DFT results

1. N$_{2}$TiZr [#12]: SevenNet-0 (machine-learned potential) ΔE vs. C2 order 1.178 meV atom⁻¹